Computed values

formula  space group  system  measured  method  remark  calculated band gap [eV]
InSc2Al4N7  R3m  -2% biaxial strain in the (0001) plane  -  PBEsol  -  1.4
tetragonal K2BaNp2S7  I4/mmm  -  -  HSE06  -  1.2
tetragonal Hf2Au  I4/mmm  -  -  r²SCAN  -  0.0
Ag2Si2O5  Pbcm  -  -  HSE06  -  2.8
fergusonite-type NdTaO4  -  -  -  HSE06  4f levels left out  5.7
orthorhombic Ti2Sn3O10  Cmm2  -  -  HSE06  -  3.6
cubic SrMgTl2  Fm-3m  -  -  LDA  -  0.0
monoclinic CsBiGeS4  P21/c  -  CsBiGeS4 (monoclinic): band gap = 2.28 eV  r2SCAN+rVV10  -  2.1
tetragonal Sc2RuIr  P4/mmm  -  -  revTPSS  -  0.0
monoclinic NiAu3Zn6  P21/m  -  -  r²SCAN  -  0.0
monoclinic Na2Li2PaSe4  C2/m  -  -  HSE06  -  2.1
orthorhombic SiSe2  Ibam  r2SCAN+rVV10 optimized structure  SiSe2 (phase not stated): band gap = 2.4 eV  HSE06  -  2.6
orthorhombic Y5Mg13Cu5  Cmcm  -  -  r²SCAN  -  0.0
orthorhombic LiCdNp2O8  Cmm2  -  -  r2SCAN+U  -  1.3
triclinic CdGaAlSSe3  P1  under biaxial strain of -1% in the (001) plane  -  HSE12  -  3.3
tetragonal HfTiN2S  I4mm  under biaxial strain of +1% in the (001) plane  -  LC-ωPBE+SOC  -  6.4